Computed values

At the PET-MAD-S 1.6 (machine-learned potential) level, macedonite (PbTiO3) (-2.4% biaxial strain parallel to (001), zero out-of-plane strain) shows an energy relative to the unstrained cell of 15.68 meV/atom and a mean in-plane stress, positive in tension of -8.531 GPa.